DFT results

[DFT-r2SCAN] hexagonal BaPt2Zn3 in P6/mmm, #191: total magnetic moment = 0.00 μB/formula unit
[DFT-r2SCAN] orthorhombic TaZnAl in Amm2, #38: magnetic moment = 0.00 μB/formula unit
[DFT-r2SCAN] scheelite-type LuAsO4: magnetic moment = 0.00 μB per formula unit
[DFT-r2SCAN] monoclinic Cs5Nb12O32 in Cm, #8: magnetic moment = 0.00 μB/formula unit
[DFT-r2SCAN] CaMn3V4O12 in Im-3: total magnetic moment = 19.0 μB per formula unit
[r2SCAN+rVV10] monoclinic InAsSe3 in P2_1/m, #11: total magnetic moment = 0.00 μB per formula unit
[DFT-PBEsol] cubic HfFe2 in Fd-3m, #227: net moment = 3.05 μB/formula unit
[DFT-r2SCAN] trigonal MnZrN2 in P3m1, #156: total magnetic moment per formula unit = 0.00 μ_B
[DFT-r2SCAN] Hf8O15 in P1: total spin moment per formula unit = 0.00 μB
[DFT-HSE06] cubic CrPt12 in Im-3, #204 (remark: not the ground state): net moment per formula unit = 2.11 μB
[DFT-r2SCAN] tetragonal SrPdAl6 in P4/mmm, #123: magnetic moment = 0.00 μB/formula unit
[DFT-r2SCAN] orthorhombic La5Sn2Si in Pbam, #55: total magnetic moment = 2.66 μB/formula unit
[DFT-PBE] cubic YAu4In in F-43m, #216: magnetic moment = 0.00 μB/formula unit
[DFT-r2SCAN] orthorhombic LaScO3 in Pnma, #62: total magnetic moment per formula unit = 0.00 μB
[r2SCAN+D4] triclinic NbS2F2 in P-1, #2: net magnetic moment = 0.00 μB/formula unit
[DFT-r2SCAN] Ta2CrFeC3 in Cm: magnetic moment per formula unit = 0.00 μB
[DFT-r2SCAN] rhombohedral Sr2MnTcO6 in R-3, #148: total magnetic moment = 0.07 μB per formula unit
[r2SCAN+U] La2FeVO6 in P21/c: total spin moment = 3.0 μB per formula unit
[r2SCAN+rVV10] monoclinic NiCr2S4 in C2/m, #12 (remark: the magnetic order is undecided): magnetic moment = 0.00 μB/formula unit
[r2SCAN+rVV10] orthorhombic perovskite LaGaO3: total spin moment per formula unit = 0.00 μB
[DFT-PBEsol] rhombohedral ScTi3N4 in R-3m, #166: total spin moment = 0.00 μB per formula unit
[DFT-r2SCAN] orthorhombic Lu3InO6 in Cmc2_1, #36: total magnetic moment = 0.00 μB/formula unit
[r2SCAN+rVV10] monoclinic HgAu2(CN)4 in C2/m, #12: magnetic moment = 0.00 μB per formula unit
[r2SCAN+rVV10] Rb3Ce2ScS6 in C2/m: total magnetic moment = 2.00 μB per formula unit
[HSEsol] GdZr6WO16 in I422: total magnetic moment = 0.00 μB/formula unit
[r2SCAN+U] CaCr4(PO4)4 in P1: magnetic moment per formula unit = 0.00 μB
[DFT-PBEsol] rhombohedral NaTiNCl in R3m, #160 (remark: another spin order may be lower): net magnetic moment = 0.97 μB per formula unit
[DFT-PBEsol] RuCoPtRh in P4mm (remark: doubtful; another spin order may be lower): magnetic moment per formula unit = 1.51 μB
[DFT-r2SCAN] tetragonal Co3Ni12Ir in P4/mmm, #123: net magnetic moment = 15.58 μB/formula unit
[r2SCAN+rVV10] Pb4SnTe5 in I4/mmm: net magnetic moment = 0.00 μB/formula unit
[r2SCAN+rVV10] KBa4C12H8 in P3m1: magnetic moment = 0.00 μB per formula unit
[DFT-r2SCAN] orthorhombic ScMg5Cu3 in C222, #21: total spin moment per formula unit = 0.58 μB